When Ir2BaBAs (I4mm) is calculated with DFT-HSE06, the lowest zone-centre optic mode frequency (negative when imaginary) is 80.60 cm⁻¹. When electron transport in InYLa2O6 (P21/c) is calculated with HSE06 + spin-orbit coupling, the maximum power factor divided by relaxation time at 600 K with a Seebeck coefficient magnitude of at least 100 μV/K is 7.8 ×10¹⁰ W/(m K² s). We ran DFT-HSE06 on Sc3Br7Cl (Cm) and found that its computed band gap in one spin channel is 3.83 eV. We ran HLE17 on Se substituting for Br in Ba2HFBr2 (P-4m2) (1 out of 8) and found that its net spin magnetic moment per cell is 1 Bohr magnetons and its largest atomic spin magnetic moment is 0.533 Bohr magnetons. When P2H (C2/m) is calculated with r2SCAN+rVV10 shifted to the HSE06 gap, the computed absorption onset energy minus bandgap is 0.20 eV, the lowest photon energy with direct absorption coefficient α_dir ≥ 10 μm⁻¹ is 3.44 eV, the coefficient of direct absorption for 589 nm light is 0.00 per μm and the ideal PCE at 0.5 μm absorber thickness (direct transitions only) is 9.8 %. We ran HSE06 + spin-orbit coupling on holes in BaYF5 (C2/c) (remark: The holes are so heavy that they may hop rather than move in bands, which the calculation assumes) and found that its 300 K Seebeck coefficient when doped to 1e+18 carriers per cubic centimeter is 695 μV/K, its 300 K Seebeck coefficient when doped to 1e+19 carriers per cubic centimeter is 497 μV/K, its 300 K Seebeck coefficient when doped to 1e+20 carriers per cubic centimeter is 304 μV/K and its 300 K Seebeck coefficient when doped to 1e+21 carriers per cubic centimeter is 144 μV/K. We ran BEEF-vdW on Ta5W (P2/m) and found that its average volume per atom is 18 Å³/atom. When Ta5C4S2 (R-3m) is calculated with r2SCAN+D4, the density ρ is 11.61 g cm⁻³, the ΔE vs. competing phases is 34 meV per atom and the density of states at the Fermi level is 0.37 per eV per atom. When Zn2Hg2CdTe5 (R3m) is calculated with PET-OMat-S (machine-learned potential), the formation energy from the elements is -0.3 eV per atom. When TiSnO4 (I41md) is calculated with DFT-r2SCAN, the Fröhlich effective mass for holes is 1.7 mₑ and the electron Fröhlich mass is 1.2 mₑ. We ran DFT-r2SCAN on In4ZnY5 (P4/mmm) and found that its Y 4d contribution to N(EF) in states per eV per Y atom is 0.60, its Zn 3d contribution to N(EF) in states per eV per Zn atom is 0.008, its In 5s contribution to N(EF) in states per eV per In atom is 0.035 and its In 5p contribution to N(EF) in states per eV per In atom is 0.16. We ran r2SCAN+rVV10 on C22H24N4O4Zn (P-1) and found that its principal EFG component Vzz at the Zn site is -3.34 ×10²¹ V/m², its EFG asymmetry parameter η at the Zn site is 0.77, its absolute value of the nuclear quadrupole coupling constant of zinc is 9.85 MHz and its highest-frequency Zn NQR line is 2.71 MHz. When Pr substituting for Y in YBaKSi2O7 (P21/c) is calculated with r2SCAN with HSE06 band edges (remark: 4f levels left out), the (+1/0) CTL above the VBM is 0.90 eV and the (+1/0) CTL below the CBM is 5.59 eV. We ran DFT-r2SCAN on Mg3PtO2(BO3)2 (C2/m) (remark: without LO-TO splitting) and found that its top zone-centre optical mode is 1440 cm⁻¹. We ran DFT-r2SCAN on the (11-20) face of Fe5Mn3 (R-3m) (slab thickness = 3.6 Å) (remark: not the ground state; doubtful: it includes the strain energy of another functional's geometry) and found that its surface energy σ is 3.4 J m-2. We ran DFT-r2SCAN on Sc4GeSiC (Cmcm) and found that its formation energy from the elements is -0.8 eV per atom. When the (11-1) surface of BaGa2Si2O8 (C2/c) (ending in O over GaSi, 2 O and 4 O, from the bulk band edges) is calculated with DFT-HSE06, the surface electron affinity χ is 1.9 eV. We ran DFT-HSE06 on Ti on Zn's site in LiNbO3-type ZnTiO3 (R3c) and found that its (+2/+1) CTL above the VBM is 3.51 eV and its (+2/+1) CTL below the CBM is 1.06 eV. When BaSeS2 (P-421m) is calculated with r2SCAN+rVV10, the one-dimensional rms displacement of Ba atoms at 0 K is 0.041 angstrom, the one-dimensional rms displacement of Se atoms at 0 K is 0.045 angstrom and the one-dimensional rms displacement of S atoms at 0 K is 0.056 angstrom. When AlCa5 (C2/m) is calculated with DFT-r2SCAN, the elastic stiffness C46 is -3.5 GPa. We ran r2SCAN+U on Ti2Ge2O5 (Pmma) and found that its formation energy from the elements is -2.4 eV per atom. We ran DFT-r2SCAN on NaCl-type PuP and found that its magnitude of the spin contribution to the plutonium magnetic moment in the presence of SOC is 4.46 Bohr magnetons, its magnitude of the spin contribution to the phosphorus magnetic moment in the presence of SOC is 0.16 Bohr magnetons and its spin contribution to the total magnetic moment with SOC is 4.79 μB per formula unit. When C13H13BrO3 (Cc) is calculated with r2SCAN+rVV10, the nearest-neighbour bond length d(C–H) is 1.08 angstrom, the nearest-neighbour bond length d(C–O) is 1.22 angstrom, the closest C–C contact distance is 1.39 angstrom and the nearest-neighbour bond length d(C–Br) is 1.91 angstrom. When W_{i} migration in diamond-cubic Ge (neutral charge state) is calculated with RPA+ on HSE06's orbitals (remark: At the highest saddle the closed shell isn't the lowest electronic state; If the spin changes on the way, to 2 unpaired electrons, the barrier in r2SCAN in the smaller cell could be as low as 0.76 eV; If the spin changes on the way, to 4 unpaired electrons, the barrier in r2SCAN in the smaller cell could be as low as 0.84 eV; The program warned of gap_may_close), the migration energy Em for 3D transport is 1.27 eV. We ran r2SCAN+rVV10 on rhombohedral Ni3Se2(10-11)/orthorhombic CaBr2(100) and found that its minimum interfacial distance is 2.44 angstrom and its interfacial dipole energy is -0.99 eV. When AlScN2 (P4/mmm) (P = 1.5 GPa) is calculated with DFT-r2SCAN, the computed energy gap is 1.1 eV. When GeP3 (R-3m) is calculated with r2SCAN+rVV10, the one-dimensional rms displacement of Ge atoms at 0 K is 0.043 angstrom and the one-dimensional rms displacement of P atoms at 0 K is 0.050 angstrom. We ran DFT-r2SCAN on AgAuGa4 (P4/mmm) and found that its density of states at the Fermi level with spin-orbit coupling is 0.29 per eV per atom. We ran DFT-r2SCAN on ε1-Cu3Ge and found that its modulus of rigidity (G) is 52 GPa and its Young modulus is 139 GPa. When Ca4PdAg (C2/c) is calculated with DFT-r2SCAN, the principal EFG component Vzz at the Pd site is -6.51 ×10²¹ V/m², the EFG asymmetry parameter η at the Pd site is 0.66, the absolute value of the nuclear quadrupole coupling constant of palladium is 104 MHz, the highest-frequency Pd NQR line is 29.1 MHz, the principal EFG component Vzz at the Ag site is 2.94 ×10²¹ V/m² and the EFG asymmetry parameter η at the Ag site is 0.15. When InPtLa (P-62m) is calculated with DFT-r2SCAN (remark: metallic, and in good metals electrons carry most of the heat), the electronic thermal conductivity κe at 300 K estimated using the Wiedemann-Franz law is 11 W m-1 K-1, the ratio of bulk modulus to shear modulus is 2.98, the longitudinal sound velocity is 3.62 km/s, the shear sound velocity is 1.74 km/s, the average elastic wave velocity vm is 1.96 km/s, the Debye characteristic temperature is 202 K and the minimal lattice thermal conductivity (k_min) is 0.47 W m-1 K-1. We ran DFT-r2SCAN on Sc2SrSi3O10 (P21/m) and found that its principal EFG component Vzz at the Sr site is 7.36 ×10²¹ V/m², its EFG asymmetry parameter η at the Sr site is 0.86, its absolute value of the nuclear quadrupole coupling constant of strontium is 54.3 MHz, its highest-frequency Sr NQR line is 8.49 MHz, its principal EFG component Vzz at the Sc site is 3.56 ×10²¹ V/m² and its EFG asymmetry parameter η at the Sc site is 0.75.